r2SCANh run on In2La2BaSe7 (#55), after r2SCAN+rVV10 structural relaxation finished: calculated energy gap = 1.68 eV
revTPSS run on InSr2Si (#38) finished: calculated energy gap = 0.00 eV
r2SCAN run on crystalline TiWC2 on a-HfSiO4, interfacial oxygen 4.5 nm⁻² (remark: a learned potential made the glass; this method failed its lab check) finished: effective work function (EWF) = 4.225 eV
HSE06 run on BeKAs (#62) finished: calculated smallest valence-to-conduction band separation at the same k-point = 2.29 eV, calculated electronic band gap Eg with SOC included = 2.28 eV